DFT results

Task: estimate the DFT-PBEsol result for AgNO$_{3}$ (R$\bar{3}$c) (under +1.5% shear between [0001] and [11$\bar{2}$0]) (remark: without LO-TO splitting).
Answer: top optical phonon 1294 cm-1